| Crystal | Symmetry | System | Functional | Result |
|---|---|---|---|---|
| LaV₀.₅Co₀.₅O₃ | #62 | chemically disordered alloy | r2SCAN+U | mean absolute spin magnetic moment within Co atomic spheres 2.54 μB; mean absolute spin magnetic moment within V atomic spheres 0.73 μB |
| Nb₀.₅Cr₀.₅Si₂ | #180 | chemically disordered alloy | r2SCAN | mean absolute spin magnetic moment within Cr atomic spheres 0.51 μB |
| V₀.₂₃₈Ti₀.₇₆₂Te₂ | #164 | chemically disordered alloy | r2SCAN+rVV10 | mean absolute spin magnetic moment within Ti atomic spheres 0.08 μB; mean absolute spin magnetic moment within V atomic spheres 1.81 μB |
| CuW0.25Mo0.75O4 | P-1 | random alloy | r2SCAN | mean absolute spin magnetic moment within Cu atomic spheres 0.66 μB |
| In₀.₈₇₅Co₀.₁₂₅Sb | #216 | chemically disordered alloy | r2SCAN+rVV10 | mean absolute spin magnetic moment within Co atomic spheres 1.98 μB |